Calculated properties

Pd2Ge in P63/mmc | AM05 | unit-cell volume (Z = 2) 87.33 Å³ | volume per atom 14.55 Å³
Sm2CrB2 in No. 136 | GGA-PBE | volume of the unit cell 353.2 Å³ | number of formula units Z 4 | volume per atom 17.66 Å³
TlCuBeSe2 in No. 26 | r2SCAN+rVV10 | volume of the unit cell 393.6 Å³ | number of formula units Z 4
NbNi3Se5 in No. 156 | r2SCAN+rVV10 | unit cell volume (Z = 1) 158.5 Å³ | volume per atom 17.61 Å³
YAuO in No. 129 | r2SCAN+rVV10 | unit cell volume (6 atoms) 105.3 Å³
TaNbW4 in No. 2 | HSE | cell volume 196.8 Å³ | number of formula units Z 2
YAlF6 in R-3 | r²SCAN | cell volume (hexagonal axes) 351.8 Å³ | number of atoms in the cell 24
Sc2MnCuSi4 in No. 38 | BEEF-vdW | unit-cell volume 232.9 Å³ | number of atoms in the cell 16
Sc8Fe2InGa5 in No. 139 | r²SCAN | unit-cell volume 580.1 Å³ | number of atoms in the cell 32
niobium diarsenide in No. 12 | LAK | cell volume 225.9 Å³ | number of formula units Z 4
In3GaP3Sb in No. 160 | PET-OMat-S (machine-learned potential) | volume of the conventional unit cell (hexagonal axes, 24 atoms) 654.5 Å³ | volume per atom 27.27 Å³
AgCuPtS2 in P21/c | r2SCAN+rVV10 | volume of the unit cell 181.3 Å³ | number of atoms in the cell 10 | volume per atom 18.13 Å³
cuprous oxide in No. 224 | GGA-PBEsol | unit-cell volume (Z = 2) 75.11 Å³
Sr3Ga2O6 in No. 12 | r²SCAN | cell volume V (Z = 2) 308.7 Å³
HfTa2Si6 in C222 | PET-OMat-S (machine-learned potential) | unit cell volume (Z = 2) 273.3 Å³
La5P4As in No. 71 | r²SCAN | volume of the unit cell 566.8 Å³ | number of formula units Z 2
MgAg2Cd in No. 225 | GGA-PBE | unit cell volume 303.0 Å³ | number of formula units Z 4 | volume per atom 18.94 Å³
MgMoN2 in P63/mmc | HSE | unit cell volume (8 atoms) 75.97 Å³
BiSb3Te4S2 in No. 6 | HSE06+D3(BJ) | volume of the conventional unit cell 280.0 Å³ | number of atoms in the cell 10
RuNiSi4 in No. 123 | GGA-PBEsol | unit cell volume 83.61 Å³ | number of atoms in the cell 6
CaMn2O6 in No. 12 | r2SCAN+U | unit cell volume 211.9 Å³ | number of atoms in the cell 18
orthorhombic GeS in Pnma | vdW-DF3-opt2 | volume of the unit cell (Z = 4) 165.7 Å³ | volume per atom 20.71 Å³
Sc13Al2 in No. 2 | r²SCAN | unit cell volume 355.7 Å³ | number of atoms in the cell 15
Co2PtCu8 in No. 12 | r²SCAN | unit cell volume (22 atoms) 262.0 Å³